DFT results

PBEsol+D3(BJ) predicts that ordered CaMg0.75Cd0.25 (space group Im-3m, no. 229) (remark: doubtful: it includes the strain energy of another functional's geometry) has a formation energy of -0.13 eV/atom.